formula & space group & method & result \\
\hline
As$_{3}$P & P$\bar{1}$ & rVV10 & cell volume V (8 atoms) 189.3 Å³; volume per atom 23.67 Å³ \\
NiFeMn$_{4}$B$_{4}$ & C2/m & DFT-PBEsol & cell volume V (Z = 2) 170.6 Å³; volume per atom 8.532 Å³ \\
CuAl & R$\bar{3}$m & DFT (LDA) & cell volume V (hexagonal axes) 76.96 Å³; number of atoms in the cell 6 \\
RhAsTe & P2$_{1}$3 & DFT-r2SCAN & cell volume V (12 atoms) 238.6 Å³; volume per atom 19.88 Å³ \\